{"compound": "Ge2H6O2Se", "space_group": "Cmcm", "method": "HSE06+D3", "calculated minimum direct band gap [eV]": 3.876}
{"compound": "Sc4Ag4Te7Se", "space_group": "R3m", "system": "on the lattice of Sc4In4Te7Se", "method": "r²SCANh", "calculated minimum direct band gap [eV]": 1.086}